{"compound": "PbRa2O4", "space_group": "Pbam", "method": "DFT (r2SCAN)", "density [g/cm³]": 9.00, "energy above competing phases [meV/atom]": 119, "cohesive energy [eV/atom]": 4.45}